Compound  Symmetry  Method  Result
Cu3Li2KAs2  R-3m  r2SCAN+rVV10  cell volume (hexagonal axes) 457.4 Å³; number of formula units Z 3
Nb6KS8  P-3  r2SCAN+rVV10  cell volume V 273.2 Å³; number of atoms in the cell 15
Cu2CaSeS  C2/m  HSE06  unit cell volume 373.6 Å³; number of formula units Z 4
ordered GaTe0.5Se0.5  P-6m2  revPBE+D3(BJ)  unit-cell volume (8 atoms) 212.5 Å³
ZnCs2O2  Ibam  r²SCAN  cell volume 453.2 Å³; number of atoms in the cell 20; volume per atom 22.66 Å³
Al4PAs3  Amm2  PBEsol  cell volume (16 atoms) 356.5 Å³
GaRu3Fe2  P-3m1  r²SCAN  unit cell volume (6 atoms) 78.90 Å³
PdAl2O4 (palladium aluminate)  P2/m  r²SCAN  volume of the unit cell 788.5 Å³; number of atoms in the cell 77